{"formula": "trigonal La6MgGe2S14", "sg": "P3", "case": "at T = 600 K", "xc": "DFT-r2SCAN", "lattice thermal conductivity [W/(m K)]": 1.1, "isotopically pure lattice thermal conductivity [W/(m K)]": 1.1, "lattice thermal conductivity in 100 nm grains [W/(m K)]": 0.91, "lattice thermal diffusivity [mm²/s]": 0.67, "isochoric heat capacity [MJ/(m³ K)]": 1.70, "heat capacity weighted anharmonic linewidth percent of frequency": 4.2}
{"formula": "tetragonal La2AuZn3Ge4", "sg": "P-4m2", "xc": "DFT-r2SCAN", "states at the Fermi level per eV per atom of its element (La 5d)": 0.19, "states at the Fermi level per eV per atom of its element (La 4f)": 0.11, "states at the Fermi level per eV per atom of its element (Au 5d)": 0.049, "states at the Fermi level per eV per atom of its element (Zn 3d)": 0.008, "states at the Fermi level per eV per atom of its element (Ge 4s)": 0.026, "states at the Fermi level per eV per atom of its element (Ge 4p)": 0.20}